Calculated properties

Q: What does PET-MAD-S 1.6 (machine-learned potential) give for Ba$_{2}$RuRhGe$_{2}$ (space group No. 115)?
A: The cell volume V (Z = 1) is 154.5 Å³.

Task: estimate the MACE-MPA-0 (machine-learned potential) result for Fe$_{2}$CoNi (space group No. 123).
Answer: cell volume V 46.88 Å³ and number of formula units Z 1

Task: estimate the r2SCAN+U+rVV10 result for V$_{2}$B$_{2}$N$_{2}$(BF$_{4}$)F$_{3}$ (space group No. 149).
Answer: cell volume V 360.6 Å³ and number of formula units Z 2

Task: estimate the B1WC result for MgTe (space group P42/mnm).
Answer: cell volume V 276.3 Å³ and number of atoms in the cell 8